Simulation summary

r2SCAN + SOC gives n-type conduction in In7RhGeO8 (space group F-43m) a thermopower S with 1e+18 carriers/cm³ at 300 K of -274 μV K⁻¹, a thermopower S with 1e+19 carriers/cm³ at 300 K of -109 μV K⁻¹ and a thermopower S with 1e+20 carriers/cm³ at 300 K of -30 μV K⁻¹.